{"formula": "lithium barium arsenide (LiBaAs)", "sg": "P-6m2, no. 187", "case": "selenium incorporated on the arsenic sublattice (Se_As)", "xc": "r2SCAN+rVV10 with HSE06 band edges", "donor level (0/+) above Ev [eV]": 1.22, "donor level (0/+) below Ec [eV]": 0.01}
{"formula": "lanthanum zinc silicide (LaZnSi)", "sg": "P-6m2, no. 187", "case": "+1% (0001) biaxial strain", "xc": "r2SCAN meta-GGA", "average volume per atom [Å3/atom]": 22.9}
{"formula": "HgTcF6", "sg": "C2/m", "xc": "rev-vdW-DF2", "remark": "doubtful: the average over energy may be far from the value at the Fermi level itself, and can even change the other way", "DOS within ~0.2 eV of EF [states/eV per atom]": 1.461}
{"formula": "ordered Cs1.5K0.5ZnCl4", "sg": "P-3m1, no. 164", "xc": "r2SCAN + SOC", "valence-band spin splitting Δv [meV]": 0.00, "valence-band linear Rashba/Dresselhaus spin-splitting coefficient [eV Å]": 0.00, "SOC-induced conduction-band spin splitting [meV]": 0.00, "CB spin-splitting coefficient α [eV Å]": 0.00}
{"formula": "lithium copper iron oxide (Li3Cu4FeO8)", "sg": "C2/m, no. 12", "xc": "r2SCAN+U", "Cu–O nearest-neighbor distance [Å]": 1.89, "Fe–O nearest-neighbor distance [Å]": 2.03, "Li–O nearest-neighbor distance [Å]": 2.08}
{"formula": "Lu3ScO6", "sg": "R-3", "case": "interstitial Lu, in the growth that favours it most", "xc": "r2SCAN with HSE06 band edges", "formation energy E_f of the defect with charge -3 for a Fermi level at the top of the valence band [eV]": 23.28}
{"formula": "As39Se48Te13 glass", "xc": "r2SCAN+rVV10", "remark": "a learned potential made the glass", "mass density ρm [g/cm³]": 4.661, "elastic modulus [GPa]": 15.755, "average coordination number": 2.403, "mean bond distance [Å]": 2.479, "formation energy [eV per atom]": -0.003}
{"formula": "65ZnO–25GeO2–10WO3 glass (mol%)", "xc": "r2SCAN+rVV10", "remark": "a learned potential made the glass", "cv (harmonic, 100 K) [kJ/(kg K)]": 0.216, "cv (harmonic, 150 K) [kJ/(kg K)]": 0.303, "cv (harmonic, 200 K) [kJ/(kg K)]": 0.368, "cv (harmonic, 250 K) [kJ/(kg K)]": 0.417, "cv (harmonic, 300 K) [kJ/(kg K)]": 0.454, "cv (harmonic, 400 K) [kJ/(kg K)]": 0.503}
{"formula": "B44N41H8C7 glass (2.928 g/cm3)", "xc": "r2SCAN+rVV10", "remark": "a learned potential made the glass; the glass is under strong stress; this method failed its lab check; its conductivities tend to be low", "kAF (T = 600 K) [W/(m K)]": 2.95}
{"formula": "BaCu2(TeO3)2Cl2", "sg": "P21, no. 4", "xc": "r2SCAN+U", "main component Vzz of the EFG tensor at Ba [×10²¹ V/m²]": -11.1, "EFG asymmetry parameter η at the Ba site": 0.79, "unsigned quadrupole coupling constant (QCC) of Ba [MHz]": 63.1, "Ba NQR frequency ν_NQR (highest line) [MHz]": 34.7}
{"formula": "CaTi2SnO6", "sg": "Amm2", "xc": "r2SCAN meta-GGA", "electron Fröhlich coupling constant": 2.61, "conduction-band polaron binding energy [meV]": 204, "polaron mass for electrons [m_0]": 3.0, "stabilisation energy of the hole polaron [meV]": 206, "average longitudinal optical (LO) phonon energy [meV]": 77}
{"formula": "silver indium selenide (AgInSe2)", "sg": "R3m, no. 160", "case": "(11-20) facet, t_film = 4.3 Å", "xc": "r2SCAN meta-GGA", "calculated electronic band gap [eV]": 2.16, "measured": "bulk AgInSe2 (I-42d): band gap = 1.18 eV"}
{"formula": "sodium chromium bromide (Na2CrBr4)", "sg": "C2/m, no. 12", "xc": "r2SCAN+U+rVV10", "calculated smallest direct gap [eV]": 1.62}
{"formula": "Rh2PdGa2", "sg": "P4/mbm", "xc": "r2SCAN meta-GGA", "C_abs/V of a small sphere in water (400–700 nm) [μm²/μm³]": 25, "C_abs/V of a small sphere in water (700–1350 nm) [μm²/μm³]": 4.9}
{"formula": "L12 FeNi3", "sg": "Pm-3m", "xc": "HSE06 hybrid DFT", "lattice parameter along the a axis [Å]": 3.557, "measured": "a = 3.54 Å (L1_2)"}
{"formula": "Co-Rh-Ga compound CoRh2Ga3", "sg": "P4/mmm, no. 123", "xc": "r2SCAN meta-GGA", "partial DOS of Co 3d states at EF per eV and Co atom": 0.52, "partial DOS of Rh 4d states at EF per eV and Rh atom": 0.28, "partial DOS of Ga 4s states at EF per eV and Ga atom": 0.031, "partial DOS of Ga 4p states at EF per eV and Ga atom": 0.13}
{"formula": "Ca-Ga compound Ca5Ga", "sg": "P4/mmm, no. 123", "xc": "r2SCAN meta-GGA", "C_abs/V of a small sphere in water (400–700 nm) [μm²/μm³]": 62, "C_abs/V of a small sphere in water (700–1350 nm) [μm²/μm³]": 5.6}
{"formula": "C17H13IN2O2Pd", "sg": "P-1, no. 2", "xc": "r2SCAN+rVV10", "average volume per atom [Å3/atom]": 10.9}
{"formula": "NdTeCl", "sg": "P4/nmm", "xc": "HSE06 hybrid DFT", "average volume per atom [Å3/atom]": 27.2}
{"formula": "BiIn2MoO8", "sg": "Cmmm", "xc": "r2SCAN meta-GGA", "formation energy from the elements [eV per atom]": -1.69}
{"formula": "CrBr2Cl", "sg": "C2/m, no. 12", "xc": "r2SCAN+U+rVV10 shifted to the HSE06 gap", "long-wavelength limit of the optical refractive index n∞": 2.11, "optical permittivity ε_opt": 4.47, "n at 589 nm": 2.23, "Δn (long-wavelength limit)": 0.144, "Δn(589 nm)": 0.191, "Abbe number Vd": 12}
{"formula": "Y2CTe", "sg": "R-3m, no. 166", "xc": "r2SCAN meta-GGA", "resistivity–mean free path product along the worst axis [×10⁻¹⁶ Ω m²]": 157}
{"formula": "C32H36N8O2Tl2", "sg": "P-1, no. 2", "xc": "r2SCAN+rVV10", "mean Tl Bader volume [Å^3]": 21.1, "mean C Bader volume [Å^3]": 10.8, "mean O Bader volume [Å^3]": 16.4, "mean N Bader volume [Å^3]": 13.3, "mean H Bader volume [Å^3]": 6.3}
{"formula": "Zr-V-Rh compound Zr2V3Rh", "sg": "R-3m, no. 166", "xc": "r2SCAN meta-GGA", "elastic modulus c11 [GPa]": 243, "elastic modulus c12 [GPa]": 122, "elastic modulus c13 [GPa]": 142, "elastic modulus c33 [GPa]": 268, "elastic modulus c44 [GPa]": 69.9, "elastic modulus c14 [GPa]": 10.5}